According to r²SCAN+D3(BJ)-ATM, Li2ZnSnTe4 (space group I-42m, #121) has a volume of the unit cell of 489.2 Å³ and a number of formula units Z of 2. At the PBEsol level, TiMoNiGa5 (space group Pmm2, #25) shows a unit cell volume (Z = 1) of 114.8 Å³. At the LDA level, NaCl-type SnTe shows a unit cell volume of 241.1 Å³, a number of atoms in the cell of 8 and a volume per atom of 30.14 Å³. According to r2SCAN, Cs2N3Br (space group P4/mbm, #127) has a volume of the unit cell (Z = 2) of 334.2 Å³.